Simulation summary

With HSE06+D3, we obtain for tetragonal tin(II) tetrafluoroborate (P4/nnc, No. 126) a unit-cell volume (22 atoms) of 334.6 Å³.
With hybrid DFT (HSE06), we obtain for wolframite-type MnMoO4 (P2/c) a unit cell volume (Z = 2) of 137.4 Å³ and a volume per atom of 11.45 Å³.
With PET-OMat-S (machine-learned potential), we obtain for Co3S4 (Fd-3m) a unit cell volume (Z = 8) of 800.8 Å³ and a volume per atom of 14.30 Å³.
With MEAM (force field), we obtain for fcc copper a unit cell volume (4 atoms) of 47.18 Å³ and a volume per atom of 11.79 Å³.
Calculations on monoclinic Sr$_{2}$YbNbO$_{6}$ (P2$_{1}$/c, No. 14) with r2SCAN+D4 yield a cell volume V of 274.8 Å³, a number of formula units Z of 2 and a volume per atom of 13.74 Å³.
Calculations on rhombohedral ordered Al$_{0.5}$Ga$_{0.5}$ (R$\bar{3}$m, No. 166) with PBEsol+SOC yield a unit cell volume (hexagonal axes) of 100.3 Å³, a number of atoms in the cell of 6 and a volume per atom of 16.72 Å³.
With DFT (PBEsol), we obtain for Sc3Ti2N4 (C2/m) a volume of the conventional unit cell (Z = 2) of 207.9 Å³ and a volume per atom of 11.55 Å³.
With DFT (PBE), we obtain for monoclinic GeTi$_{2}$O$_{6}$ (C2, No. 5) a volume of the unit cell of 316.5 Å³ and a number of atoms in the cell of 18.